* orthorhombic NbTeSe (space group Pmma, #51): r2SCAN+D4 density ρ 6.68 g/cm^3, DOS at EF 0.69 per eV per atom
* rhombohedral Ca2PI (space group R-3m, #166), (11-20) in-plane biaxial strain of -1.6%: DFT-PBEsol (remark: without LO-TO splitting) maximum zone-center phonon frequency (no LO-TO splitting) 269 1/cm
* rhombohedral Zr2MgCaN4 (space group R3m, #160): DFT (r2SCAN) heat of formation -1.61 eV per atom
* orthorhombic Li3CN5 (space group Cmcm, #63): DFT (r2SCAN) density ρ 1.67 g/cm^3, energy relative to the most stable decomposition products 59 meV/atom, crystal binding energy relative to isolated atoms 4.49 eV per atom
* tetragonal NbTaRb2N4 (space group I-4, #82): r2SCAN+rVV10 theoretical E_gap 2.55 eV
* tetragonal CuLaSi3 (space group I4mm, #107): PBEsol with the coupling to phonons electronic specific heat coefficient γ 7.85 mJ/(mol K²)
* tetragonal ordered Ta0.5Nb0.5C (space group P4/nmm, #129), 2/2 SL: DFT (r2SCAN) heat of formation -0.72 eV per atom
* W2SSeTe2 (space group P3m1), neutral Te-on-W antisite (next to 3 S and 3 Te), 24-atom cell, from the pure elements: rev-vdW-DF2 defect formation enthalpy ΔHf 3.93 eV
* (C2H8N)2(Br2)Br2 (space group Pmna): r2SCAN+rVV10 mean atomic volume 11.7 A^3/atom
* LiCuNiF6 (space group R3): r2SCAN+U density ρ 4.17 g/cm^3, energy relative to the most stable decomposition products 31 meV/atom
* cubic PbBa3Se4 (space group Pm-3m, #221): WC (remark: doubtful: it includes the strain energy of another functional's geometry) mixing enthalpy with respect to Fm-3m BaSe and Fm-3m PbSe 21.11 meV/atom
* Pt8Si (space group I4/mmm): DFT (r2SCAN) mean atomic volume 14.9 A^3/atom
* wurtzite ZnO (space group P6_3mc, #186), (0001) in-plane biaxial strain of +1.6%: DFT-PBEsol strain along the (0001) plane normal -1.642 %
* cubic MnNiTl2O6 (space group Fm-3m, #225): DFT-PBE max. atomic moment 2.44 μB, μ_0M_s 0.39 T, Fermi-level spin polarization magnitude 39 %, lowest energy among non-FM spin configurations, referenced to FM 2 meV per magnetic atom
* monoclinic AlSc5N6 (space group Cm, #8), at the lattice parameters of Ga5AlN6: hybrid DFT (HSE06) theoretical E_gap 2.76 eV
* Na7Ca4Bi5 (space group I-4): DFT (r2SCAN) density ρ 4.27 g/cm^3, energy relative to the most stable decomposition products 16 meV/atom, crystal binding energy relative to isolated atoms 2.45 eV per atom
* cubic Hf2BN (space group Fd-3m, #227): DFT (r2SCAN) density ρ 12.43 g/cm^3, energy relative to the most stable decomposition products 97 meV/atom, crystal binding energy relative to isolated atoms 7.24 eV per atom, DOS at EF 0.18 per eV per atom
* In2O3 (space group C2/c): DFT-PBEsol (remark: doubtful) static εr 7.8
* hexagonal InPdY (space group P-62m, #189): DFT (r2SCAN) density ρ 7.89 g/cm^3, energy relative to the most stable decomposition products -44 meV/atom, crystal binding energy relative to isolated atoms 4.44 eV per atom, DOS at EF 0.76 per eV per atom
* rhombohedral Al3In2As3Sb2 (space group R3m, #160): DFT (LDA) theoretical E_gap 0.00 eV
* monoclinic WGeSiO6 (space group P2, #3), P = 6 GPa: DFT (r2SCAN) theoretical E_gap 2.80 eV
* rock-salt HfC (space group Fm-3m): DFT-PBE mean atomic volume 12.6 A^3/atom
* rhombohedral Pt3HgSe2 (space group R-3m, #166): r2SCAN+D4 mean atomic volume 23.4 A^3/atom
* TiTe2, 2D sheet: rSCAN density of states within about 0.2 eV of the Fermi energy 0.435 states/eV per atom